formula	symmetry	method	Sommerfeld constant γ [mJ/(mol K²)]
Ba4HgSi	P21/m	PBEsol with the coupling to phonons	24.96
Ti₅Ge₃	P6₃/mcm, No. 193	PBEsol with the coupling to phonons	12.06
Tc₉Ni	P2₁/m, No. 11	PBEsol with the coupling to phonons	31.07